DFT results

| compound | symmetry | theory | result |
|---|---|---|---|
| Pd<sub>32</sub>Fe<sub>31</sub>Si | I4/mmm | DFT-r2SCAN | unit cell volume 1755 Å³; number of atoms in the cell 128 |
| TaCu<sub>2</sub>RbS<sub>4</sub> | Ama2 | DFT-r2SCAN | unit cell volume 782.4 Å³; number of atoms in the cell 32 |
| VCaO<sub>2</sub> | Fd-3m | r2SCAN+U | cell volume V (64 atoms) 743.7 Å³ |
| argyrodite Li<sub>6</sub>PO<sub>5</sub>Cl | - | DFT (LDA) | volume of the unit cell (52 atoms) 526.2 Å³; volume per atom 10.12 Å³ |
| PdZn<sub>2</sub>O<sub>3</sub> | Immm | r2SCAN+rVV10 | cell volume V (12 atoms) 146.2 Å³; volume per atom 12.18 Å³ |
| TlAgSe | F-43m | r2SCAN+rVV10 | unit-cell volume 303.8 Å³; number of atoms in the cell 12 |
| CH<sub>3</sub>Br | P2<sub>1</sub>/c | rVV10 | cell volume 266.4 Å³; number of atoms in the cell 20 |
| NiSi | C2/c | SevenNet-l3i5 (machine-learned potential) | volume of the conventional unit cell (16 atoms) 182.7 Å³; volume per atom 11.42 Å³ |
| Pt<sub>3</sub>Ru<sub>3</sub>La<sub>2</sub>B<sub>4</sub> | P6/mmm | DFT-PBEsol | cell volume 165.0 Å³; number of atoms in the cell 12 |
| Fe<sub>5</sub>Si<sub>3</sub> | Im-3m | DFT-r2SCAN | unit cell volume (16 atoms) 168.1 Å³ |
| TiHfSe<sub>4</sub> | Cmmm | vdW-DF-cx | unit cell volume 286.1 Å³; number of atoms in the cell 12 |
| Nb<sub>3</sub>MnS<sub>6</sub> | P6<sub>3</sub>22 | DFT-PBE | unit-cell volume 364.2 Å³; number of atoms in the cell 20; volume per atom 18.21 Å³ |
| MgInCH | P4/mmm | DFT-PBE | unit cell volume (Z = 1) 51.60 Å³; volume per atom 12.90 Å³ |
| Lu<sub>10</sub>Li<sub>10</sub>O<sub>19</sub> | Imm2 | DFT-r2SCAN | cell volume V 955.5 Å³; number of formula units Z 2; volume per atom 12.25 Å³ |
| rhombohedral Ni<sub>3</sub>S<sub>2</sub> | - | DFT-PBE | volume of the conventional unit cell (hexagonal axes) 202.5 Å³; number of atoms in the cell 15; volume per atom 13.50 Å³ |
| La<sub>6</sub>As<sub>2</sub>PTe<sub>3</sub> | C2/m | r2SCAN+rVV10 | unit-cell volume 748.3 Å³; number of atoms in the cell 24 |
| In2Al3P4As | R3m | DFT-PBEsol | unit cell volume (hexagonal axes) 684.7 Å³; number of atoms in the cell 30; volume per atom 22.82 Å³ |
| AlGaPbS<sub>4</sub> | P4/nbm | B3LYP | volume of the unit cell (14 atoms) 351.5 Å³; volume per atom 25.11 Å³ |
| trigonal Na<sub>3</sub>ScGe<sub>2</sub>Se<sub>6</sub> | P312 | r2SCAN+rVV10 | volume of the unit cell (Z = 1) 298.1 Å³; volume per atom 24.84 Å³ |
| Ag₅SbPON | P1 | r2SCAN+rVV10 | conventional cell volume (72 atoms) 1223 Å³ |
| BaLa<sub>6</sub>O<sub>20</sub>P<sub>4</sub> | P-1 | DFT-HSE06 | volume of the unit cell 447.6 Å³; number of formula units Z 1 |
| AuRhO2 | P63/mmc | DFT (LDA) | unit cell volume 98.03 Å³; number of atoms in the cell 8; volume per atom 12.25 Å³ |
| NbTaPb<sub>4</sub>Li<sub>6</sub>N<sub>8</sub> | C2 | DFT-PBEsol | cell volume 577.9 Å³; number of formula units Z 2; volume per atom 14.45 Å³ |
| Al<sub>7</sub>Ir | Pmmm | r2SCAN+SOC | unit cell volume (Z = 1) 121.1 Å³ |